Calculations on CaLuScO4 (space group Pnma) with PBE0 yield a total magnetization per formula unit of 0.00 μB.
With r2SCAN-L, we obtain for TaCo2Ni (space group P4/mmm) a total magnetization per formula unit of 0.86 μB.
Calculations on Zr3Pt6Fe2Co (space group C2/m) with r2SCAN meta-GGA (remark: another spin order may be lower) yield a total magnetization per formula unit of 5.17 μB.
Calculations on NiSb23O33(OH)3·H2O (space group P1) with r2SCAN meta-GGA yield a total magnetization per formula unit of 0.00 μB.